Crystal & Symmetry & System & Functional & Remark & Result \\
\hline
AgCN$_4$H$_4$ & P$\bar{1}$ & electrons in the conduction band & HSE06 + SOC & - & peak relaxation-time-normalized power factor at 300 K 11 ×10¹⁰ W/(m K² s); peak relaxation-time-normalized power factor at 600 K 23 ×10¹⁰ W/(m K² s); peak relaxation-time-normalized power factor at 900 K 26 ×10¹⁰ W/(m K² s) \\
Ga$_2$Ag$_2$Te$_3$Se & C2 & p-type carriers & r2SCAN + SOC & The undoped crystal's own electrons and holes change the coefficient by 10 μV/K or more up to 10¹⁸ per cm³ at 900 K, and the second set's often at heavier doping and lower temperature too. Those values hang on the gap, and on giving electrons and holes the same relaxation time. r2SCAN usually makes a gap too narrow. HSE06 gives these bands a gap of 1.11 eV & maximum S²σ/τ at 300 K for abs(S) ≥ 100 μV/K 4.6 ×10¹⁰ W/(m K² s) \\
ZrAgF$_5$ & Immm & p-type carriers & HSE06 + SOC & - & peak relaxation-time-normalized power factor at 300 K 24 ×10¹⁰ W/(m K² s); peak relaxation-time-normalized power factor at 600 K 30 ×10¹⁰ W/(m K² s); peak relaxation-time-normalized power factor at 900 K 26 ×10¹⁰ W/(m K² s) \\
Ca3LaP2N & Immm & electrons & HSE06 + SOC & - & maximum S²σ/τ at 300 K for abs(S) ≥ 100 μV/K 3.7 ×10¹⁰ W/(m K² s); maximum S²σ/τ at 600 K for abs(S) ≥ 100 μV/K 9.7 ×10¹⁰ W/(m K² s); maximum S²σ/τ at 900 K for abs(S) ≥ 100 μV/K 21 ×10¹⁰ W/(m K² s) \\
VBa$_2$O$_2$F$_5$ & P$\bar{1}$ & electrons in the conduction band & HSE06 + SOC & The electrons are so heavy that they may hop rather than move in bands, which the calculation assumes & peak relaxation-time-normalized power factor at 300 K 1.7 ×10¹⁰ W/(m K² s); peak relaxation-time-normalized power factor at 600 K 1.1 ×10¹⁰ W/(m K² s); peak relaxation-time-normalized power factor at 900 K 0.95 ×10¹⁰ W/(m K² s) \\
dicopper tin trisulfide & Cmc2$_1$ & p-type carriers & r2SCAN + SOC & The undoped crystal's own electrons and holes change the coefficient by 10 μV/K or more up to 10¹⁹ per cm³ at 300 K, up to 10²⁰ at 600 K and up to 10²⁰ at 900 K, and the second set's often at heavier doping and lower temperature too. Those values, of which some even have their sign reversed, hang on the gap, and on giving electrons and holes the same relaxation time. r2SCAN usually makes a gap too narrow. HSE06 gives these bands a gap of 0.70 eV & peak relaxation-time-normalized power factor at 300 K 12 ×10¹⁰ W/(m K² s); peak relaxation-time-normalized power factor at 600 K 33 ×10¹⁰ W/(m K² s); peak relaxation-time-normalized power factor at 900 K 48 ×10¹⁰ W/(m K² s) \\
CaRh2Si2 & I4/mmm & holes & r2SCAN + SOC & The undoped crystal's own electrons and holes change the coefficient by 10 μV/K or more up to 10²¹ per cm³ at 300 K, up to 10²¹ at 600 K and up to 10²¹ at 900 K, and the second set's often at heavier doping and lower temperature too. Those values hang on the overlap, and on giving electrons and holes the same relaxation time. HSE06 gives these bands no gap & peak relaxation-time-normalized power factor at 300 K 0.00017 ×10¹⁰ W/(m K² s); peak relaxation-time-normalized power factor at 900 K 1.2e-05 ×10¹⁰ W/(m K² s) \\
double perovskite BiLaSr$_2$O$_6$ & - & electrons in the conduction band & r2SCAN + SOC & - & peak relaxation-time-normalized power factor at 300 K 7.5 ×10¹⁰ W/(m K² s); peak relaxation-time-normalized power factor at 600 K 23 ×10¹⁰ W/(m K² s); peak relaxation-time-normalized power factor at 900 K 36 ×10¹⁰ W/(m K² s) \\